DFT results

BaTe3 (P-421m, no. 113) by r2SCAN + spin-orbit coupling (remark: The undoped crystal's own electrons and holes change the coefficient by 10 μV/K or more up to 10¹⁹ per cm³ at 900 K, and the second set's often at heavier doping and lower temperature too. Those values hang on the gap, and on giving electrons and holes the same relaxation time. r2SCAN usually makes a gap too narrow. HSE06 gives these bands a gap of 1.38 eV) -> intrinsic Seebeck coefficient at 600 K with DOS scattering -780 uV/K, intrinsic Seebeck coefficient at 900 K with DOS scattering -519 uV/K
I-Cu2WSe4 by r2SCAN + spin-orbit coupling (remark: The undoped crystal's own electrons and holes change the coefficient by 10 μV/K or more up to 10¹⁸ per cm³ at 900 K, and the second set's often at heavier doping and lower temperature too. Those values hang on the gap, and on giving electrons and holes the same relaxation time. r2SCAN usually makes a gap too narrow. HSE06 gives these bands a gap of 1.89 eV) -> intrinsic Seebeck coefficient at 900 K with DOS scattering 654 uV/K
Ca4PNSe (Cmcm, no. 63) by r2SCAN + spin-orbit coupling -> intrinsic Seebeck coefficient at 600 K with DOS scattering -626 uV/K, intrinsic Seebeck coefficient at 900 K with DOS scattering -474 uV/K
Sr5Bi3F (I4/mcm, no. 140) by r2SCAN + spin-orbit coupling (remark: The undoped crystal's own electrons and holes change the coefficient by 10 μV/K or more up to 10¹⁸ per cm³ at 300 K, up to 10¹⁹ at 600 K and up to 10¹⁹ at 900 K, and the second set's often at heavier doping and lower temperature too. Those values hang on the gap, and on giving electrons and holes the same relaxation time. r2SCAN usually makes a gap too narrow. HSE06 gives these bands a gap of 0.01 eV) -> intrinsic Seebeck coefficient at room temperature with DOS scattering -124 uV/K, intrinsic Seebeck coefficient at 600 K with DOS scattering -61 uV/K, intrinsic Seebeck coefficient at 900 K with DOS scattering -24 uV/K
Y4Te3S4 (C2/m, no. 12) by r2SCAN + spin-orbit coupling -> intrinsic Seebeck coefficient at 900 K with DOS scattering -848 uV/K
Cd2Sn2As3P (C2, no. 5) by r2SCAN + spin-orbit coupling (remark: The undoped crystal's own electrons and holes change the coefficient by 10 μV/K or more up to 10¹⁸ per cm³ at 300 K, up to 10¹⁹ at 600 K and up to 10¹⁹ at 900 K, and the second set's often at heavier doping and lower temperature too. Those values, of which some even have their sign reversed, hang on the gap, and on giving electrons and holes the same relaxation time. r2SCAN usually makes a gap too narrow. HSE06 gives these bands a gap of 0.50 eV) -> intrinsic Seebeck coefficient at room temperature with DOS scattering -236 uV/K, intrinsic Seebeck coefficient at 600 K with DOS scattering -108 uV/K, intrinsic Seebeck coefficient at 900 K with DOS scattering -72 uV/K
BiSbTe3 (R3m) by HSE06 + spin-orbit coupling -> intrinsic Seebeck coefficient at room temperature with DOS scattering 39 uV/K, intrinsic Seebeck coefficient at 600 K with DOS scattering -44 uV/K, intrinsic Seebeck coefficient at 900 K with DOS scattering -72 uV/K
La5AgS8 (I-4, no. 82) by r2SCAN + spin-orbit coupling -> intrinsic Seebeck coefficient at 900 K with DOS scattering -628 uV/K
LaAsP4 (P21/m, no. 11) by r2SCAN + spin-orbit coupling (remark: The undoped crystal's own electrons and holes change the coefficient by 10 μV/K or more up to 10¹⁸ per cm³ at 300 K, up to 10¹⁹ at 600 K and up to 10²⁰ at 900 K, and the second set's often at heavier doping and lower temperature too. Those values, of which some even have their sign reversed, hang on the gap, and on giving electrons and holes the same relaxation time. r2SCAN usually makes a gap too narrow. HSE06 gives these bands a gap of 0.63 eV) -> intrinsic Seebeck coefficient at room temperature with DOS scattering -442 uV/K, intrinsic Seebeck coefficient at 600 K with DOS scattering -270 uV/K, intrinsic Seebeck coefficient at 900 K with DOS scattering -199 uV/K
Y2Cl3 (C2/m, no. 12) by r2SCAN + spin-orbit coupling (remark: The undoped crystal's own electrons and holes change the coefficient by 10 μV/K or more up to 10¹⁸ per cm³ at 600 K and up to 10²⁰ at 900 K, and the second set's often at heavier doping and lower temperature too. Those values, of which some even have their sign reversed, hang on the gap, and on giving electrons and holes the same relaxation time. r2SCAN usually makes a gap too narrow. HSE06 gives these bands a gap of 1.22 eV) -> intrinsic Seebeck coefficient at 600 K with DOS scattering -599 uV/K, intrinsic Seebeck coefficient at 900 K with DOS scattering -419 uV/K
Ba2CdAs2 (Cmc21, no. 36) by r2SCAN + spin-orbit coupling (remark: The undoped crystal's own electrons and holes change the coefficient by 10 μV/K or more up to 10¹⁸ per cm³ at 900 K, and the second set's often at heavier doping and lower temperature too. Those values hang on the gap, and on giving electrons and holes the same relaxation time. r2SCAN usually makes a gap too narrow. HSE06 gives these bands a gap of 1.03 eV) -> intrinsic Seebeck coefficient at 600 K with DOS scattering -622 uV/K, intrinsic Seebeck coefficient at 900 K with DOS scattering -429 uV/K
Ba3Sn2 (P43212) by r2SCAN + spin-orbit coupling (remark: The undoped crystal's own electrons and holes change the coefficient by 10 μV/K or more up to 10¹⁹ per cm³ at 600 K and up to 10²⁰ at 900 K, and the second set's often at heavier doping and lower temperature too. Those values, of which some even have their sign reversed, hang on the gap, and on giving electrons and holes the same relaxation time. r2SCAN usually makes a gap too narrow. HSE06 gives these bands a gap of 0.71 eV) -> intrinsic Seebeck coefficient at room temperature with DOS scattering -616 uV/K, intrinsic Seebeck coefficient at 600 K with DOS scattering -328 uV/K, intrinsic Seebeck coefficient at 900 K with DOS scattering -203 uV/K